DFT results

Sr2VS4 (Pnma, no. 62) | r2SCAN | energy above hull 75 meV/atom | cohesive energy 4.65 eV/atom | states at Fermi level 0.25 per eV per atom | unenhanced Sommerfeld coefficient 4.13 mJ/(mol K²) | density 3.41 g/cm³
Ca2ScHfP4 (P2/m, no. 10) | r2SCAN | energy above hull 67 meV/atom | cohesive energy 4.92 eV/atom | states at Fermi level 0.29 per eV per atom | unenhanced Sommerfeld coefficient 5.44 mJ/(mol K²) | density 4.18 g/cm³ | formation energy with spin-orbit coupling -1.404 eV/atom
SrLaPt2 (P4/mmm, no. 123) | r2SCAN | energy above hull 62 meV/atom | cohesive energy 5.32 eV/atom | states at Fermi level 0.40 per eV per atom | unenhanced Sommerfeld coefficient 3.80 mJ/(mol K²) | density 10.37 g/cm³ | formation energy with spin-orbit coupling -0.988 eV/atom
GdPdSi (Pmmn, no. 59) | r2SCAN | energy above hull 0.0 meV/atom | cohesive energy 5.25 eV/atom | states at Fermi level 0.32 per eV per atom | unenhanced Sommerfeld coefficient 2.28 mJ/(mol K²) | density 8.44 g/cm³
V7Mo2 (C2/m) | r2SCAN | energy above hull 9 meV/atom | cohesive energy 4.95 eV/atom | states at Fermi level 1.30 per eV per atom | unenhanced Sommerfeld coefficient 27.63 mJ/(mol K²) | density 7.36 g/cm³
YbCuBi (P6_3/mmc, no. 194) | r2SCAN | energy above hull 76 meV/atom | cohesive energy 3.27 eV/atom | states at Fermi level 0.24 per eV per atom | unenhanced Sommerfeld coefficient 1.74 mJ/(mol K²) | density 10.37 g/cm³ | formation energy with spin-orbit coupling -0.490 eV/atom
La2CoCuC (P4/mmm, no. 123) | r2SCAN | energy above hull 30 meV/atom | cohesive energy 4.99 eV/atom | states at Fermi level 0.44 per eV per atom | unenhanced Sommerfeld coefficient 5.20 mJ/(mol K²) | density 6.68 g/cm³
CaNi5Si2 (Immm, no. 71) | r2SCAN | energy above hull 34 meV/atom | cohesive energy 4.80 eV/atom | states at Fermi level 0.51 per eV per atom | unenhanced Sommerfeld coefficient 9.60 mJ/(mol K²) | density 6.11 g/cm³
Eu6RuO12 (R-3) | r2SCAN | energy above hull 0.0 meV/atom | cohesive energy 5.56 eV/atom | states at Fermi level 0.56 per eV per atom | unenhanced Sommerfeld coefficient 24.9 mJ/(mol K²) | density 7.49 g/cm³
CuNiCrO4 (Imma) | r²SCAN+U | energy above hull 27 meV/atom | states at Fermi level 0.25 per eV per atom | unenhanced Sommerfeld coefficient 4.20 mJ/(mol K²) | density 5.66 g/cm³
Ta4Rh2N (Fd-3m, no. 227) | r2SCAN | energy above hull 17 meV/atom | cohesive energy 7.51 eV/atom | states at Fermi level 0.62 per eV per atom | unenhanced Sommerfeld coefficient 10.22 mJ/(mol K²) | density 15.1 g/cm³ | formation energy with spin-orbit coupling -0.735 eV/atom
LaPdCu2 (Cmcm, no. 63) | r2SCAN | energy above hull 58 meV/atom | cohesive energy 4.35 eV/atom | states at Fermi level 0.40 per eV per atom | unenhanced Sommerfeld coefficient 3.80 mJ/(mol K²) | density 8.38 g/cm³
Y3IrPdAl2Sn2 (Amm2, no. 38) | r2SCAN | energy above hull 71 meV/atom | cohesive energy 5.03 eV/atom | states at Fermi level 0.41 per eV per atom | unenhanced Sommerfeld coefficient 8.73 mJ/(mol K²) | density 7.27 g/cm³ | formation energy with spin-orbit coupling -0.882 eV/atom
La4IrAsTe2 (P2/m, no. 10) | r²SCAN+rVV10 | energy above hull 34 meV/atom | cohesive energy 5.65 eV/atom | states at Fermi level 0.57 per eV per atom | unenhanced Sommerfeld coefficient 10.80 mJ/(mol K²) | density 7.17 g/cm³ | formation energy with spin-orbit coupling -1.566 eV/atom
NbRh4Pt4 (I4/mmm, no. 139) | r2SCAN | energy above hull 0.0 meV/atom | cohesive energy 6.03 eV/atom | states at Fermi level 0.81 per eV per atom | unenhanced Sommerfeld coefficient 17.10 mJ/(mol K²) | density 16.1 g/cm³ | formation energy with spin-orbit coupling -0.357 eV/atom
Mg3Rh2Al7 (C2/c, no. 15) | r2SCAN | energy above hull 33 meV/atom | cohesive energy 3.87 eV/atom | states at Fermi level 0.30 per eV per atom | unenhanced Sommerfeld coefficient 8.4 mJ/(mol K²) | density 3.65 g/cm³
ScPt4ZnGa2 (P4/mmm, no. 123) | r2SCAN | energy above hull 100 meV/atom | cohesive energy 5.05 eV/atom | states at Fermi level 0.26 per eV per atom | unenhanced Sommerfeld coefficient 4.96 mJ/(mol K²) | density 14 g/cm³ | formation energy with spin-orbit coupling -0.772 eV/atom
TaNb2C2 (Immm, no. 71) | r2SCAN | energy above hull 42 meV/atom | cohesive energy 7.85 eV/atom | states at Fermi level 0.34 per eV per atom | unenhanced Sommerfeld coefficient 4.00 mJ/(mol K²) | density 9.94 g/cm³ | formation energy with spin-orbit coupling -0.643 eV/atom
ScZrCu2 (Cmcm, no. 63) | r2SCAN | energy above hull 35 meV/atom | cohesive energy 4.56 eV/atom | states at Fermi level 0.61 per eV per atom | unenhanced Sommerfeld coefficient 5.76 mJ/(mol K²) | density 6.34 g/cm³
PuHSe (P-6m2, no. 187) | r2SCAN | energy above hull 0.0 meV/atom | cohesive energy 4.15 eV/atom | states at Fermi level 0.13 per eV per atom | unenhanced Sommerfeld coefficient 0.90 mJ/(mol K²) | density 10.08 g/cm³ | formation energy with spin-orbit coupling -1.435 eV/atom
Sr2Sn2Bi (Cmmm, no. 65) | r²SCAN+rVV10 | energy above hull 63 meV/atom | cohesive energy 3.40 eV/atom | states at Fermi level 0.29 per eV per atom | unenhanced Sommerfeld coefficient 3.45 mJ/(mol K²) | density 6.23 g/cm³ | formation energy with spin-orbit coupling -0.722 eV/atom
BaPt2As2 (P21/m) | r2SCAN | energy above hull 63 meV/atom | cohesive energy 4.68 eV/atom | states at Fermi level 0.56 per eV per atom | unenhanced Sommerfeld coefficient 6.60 mJ/(mol K²) | density 10.63 g/cm³ | formation energy with spin-orbit coupling -0.830 eV/atom
Sc3Nb (I4/mmm) | r2SCAN | energy above hull 143 meV/atom | cohesive energy 4.49 eV/atom | states at Fermi level 0.79 per eV per atom | unenhanced Sommerfeld coefficient 7.44 mJ/(mol K²) | density 4.26 g/cm³
MnFe3 (Fm-3m, no. 225) | r2SCAN | energy above hull 119 meV/atom | cohesive energy 4.19 eV/atom | states at Fermi level 0.85 per eV per atom | unenhanced Sommerfeld coefficient 8.00 mJ/(mol K²) | density 7.37 g/cm³
Y8CuTe4Se3 (R-3m) | r²SCAN+rVV10 | energy above hull 15 meV/atom | cohesive energy 5.17 eV/atom | states at Fermi level 0.55 per eV per atom | unenhanced Sommerfeld coefficient 20.6 mJ/(mol K²) | density 5.98 g/cm³ | formation energy with spin-orbit coupling -1.600 eV/atom
Au5Ga2Al2 (P-1, no. 2) | r2SCAN | energy above hull 67 meV/atom | cohesive energy 3.56 eV/atom | states at Fermi level 0.25 per eV per atom | unenhanced Sommerfeld coefficient 5.31 mJ/(mol K²) | density 12.38 g/cm³ | formation energy with spin-orbit coupling -0.249 eV/atom
Rb3Ag4Br9 (R-3m, no. 166) | r²SCAN+rVV10 | energy above hull 33 meV/atom | cohesive energy 2.76 eV/atom | states at Fermi level 0.24 per eV per atom | unenhanced Sommerfeld coefficient 9.1 mJ/(mol K²) | density 4.79 g/cm³
Hf2CS (R3m, no. 160) | r2SCAN | energy above hull 18 meV/atom | cohesive energy 7.29 eV/atom | states at Fermi level 0.08 per eV per atom | unenhanced Sommerfeld coefficient 0.80 mJ/(mol K²) | density 11.22 g/cm³ | formation energy with spin-orbit coupling -1.469 eV/atom
Sc2Co4Ga3 (C2/m, no. 12) | r2SCAN | energy above hull 54 meV/atom | cohesive energy 4.30 eV/atom | states at Fermi level 0.29 per eV per atom | unenhanced Sommerfeld coefficient 6.21 mJ/(mol K²) | density 7.12 g/cm³
Ni2PtSe6 (C2/m, no. 12) | r²SCAN+rVV10 | energy above hull 15 meV/atom | cohesive energy 3.94 eV/atom | states at Fermi level 0.43 per eV per atom | unenhanced Sommerfeld coefficient 9.09 mJ/(mol K²) | density 7.65 g/cm³ | formation energy with spin-orbit coupling -0.360 eV/atom
Y8CoSn2 (C2/m) | r2SCAN | energy above hull 107 meV/atom | cohesive energy 4.36 eV/atom | states at Fermi level 0.53 per eV per atom | unenhanced Sommerfeld coefficient 13.8 mJ/(mol K²) | density 5.29 g/cm³ | formation energy with spin-orbit coupling -0.339 eV/atom
Y4Ru3Pd (P4/mmm, no. 123) | r2SCAN | energy above hull 12 meV/atom | cohesive energy 5.42 eV/atom | states at Fermi level 0.49 per eV per atom | unenhanced Sommerfeld coefficient 9.20 mJ/(mol K²) | density 7.96 g/cm³